{"formula": "B19 Mg0.5Cd0.5", "xc": "r²SCAN", "mean Bader basin volume (Mg) [Å³]": 7.6, "mean Bader basin volume (Cd) [Å³]": 34.2}
{"formula": "SrV(PO4)2", "sg": "P-1", "xc": "r²SCAN+U", "mean Bader basin volume (Sr) [Å³]": 17.5, "mean Bader basin volume (V) [Å³]": 7.9, "mean Bader basin volume (P) [Å³]": 2.9, "mean Bader basin volume (O) [Å³]": 16.2}